With r²SCAN+rVV10, we obtain for SbScTi (#129) a cell volume per atom of 20.8 Å³/atom.

Calculations on AgLaS3Sr (#12) with r²SCAN+rVV10 yield a cell volume per atom of 24.8 Å³/atom.